- Ga1 Ir1 Ni1 Ti1 (No. 119): r2SCAN meta-GGA mean Bader charge (Ti) 1.49 e, mean Bader charge (Ni) -0.29 e, mean Bader charge (Ir) -1.49 e, mean Bader charge (Ga) 0.30 e
- O12 Sb3 Tl1 Zn4 (No. 146): r2SCAN meta-GGA gap slope with pressure 41.5 meV/GPa, calculated gap slope with log volume -5.41 eV, calculated least direct gap slope with log volume -5.13 eV, hydrostatic bulk modulus 130 GPa
- F16 Mo1 O2 Sn3 Te3 (No. 5): HSE06 hybrid DFT calculated band gap 2.76 eV
- Ta6VPd (I4/mmm): r2SCAN meta-GGA quadrupole coupling size (Pd) 22.5 MHz, highest NQR line (Pd) 6.76 MHz
- Mg1 O4 Te1 (No. 82), lattice fixed to that of MgSeO₄: HSE06 hybrid DFT lowest optical phonon at the zone centre (negative if imaginary) 117.1 cm⁻¹
- Hf1 Ru1 Te1 (No. 216): r2SCAN meta-GGA isochoric specific heat at 298 K 0.175 J/(g K)
- C4 I2 K2 N4 Pt1 (No. 14): r2SCAN + spin-orbit coupling valence spin splitting 0.00 meV, valence spin splitting coefficient α 0.00 eV Å, conduction spin splitting 0.00 meV, conduction spin splitting coefficient α 0.00 eV Å
- Cl8 H2 Pb1 Sn1 (No. 12): r2SCAN+rVV10 field gradient Vzz (Pb) -19.4 ×10²¹ V/m², field gradient's asymmetry (Pb) 0.88, field gradient Vzz (Sn) -8.21 ×10²¹ V/m², field gradient's asymmetry (Sn) 0.04, field gradient Vzz (H) 1.63 ×10²¹ V/m², field gradient's asymmetry (H) 0.06